DFT results

YIrCu in Imma was studied in r2SCAN+rVV10, where its unit-cell volume equals 201.5 Å³ and its number of atoms in the cell equals 12.
Within r2SCAN+SOC, Ta2W4Ru in R-3m is found to have a volume of the conventional unit cell (hexagonal axes) of 338.5 Å³ and a number of formula units Z of 3.
Within DFT-r2SCAN, Ba2YNbO6 in Fm-3m is found to have a cell volume (Z = 4) of 605.6 Å³ and a volume per atom of 15.14 Å³.
Within DFT-r2SCAN, RbCdIrCl6 in P312 is found to have a volume of the unit cell of 269.4 Å³ and a number of formula units Z of 1.